Calculated properties

According to HSE06, CuInSnTeSe3 in P1 (+2.4% uniaxial deformation along [010]) has a longest distance from Cu to its first shell of neighbours of 2.624 Å and a mean transverse strain of -0.745 %.